DFT results

compound & symmetry & system & functional & remark & result \\
\hline
ZnCdS2 & Pna2_1 & point defect Cd_Zn, in the growth that favours it most & r2SCAN with HSE06 band edges & - & E_f(q = 0, E_F = E_VBM) 0.13 eV \\
K3HoP2O8 (001) surface & P2_1/m & terminated by O over K, from the bulk band edges & DFT-r2SCAN & 4f levels left out & valence band maximum below the vacuum level 4.65 eV \\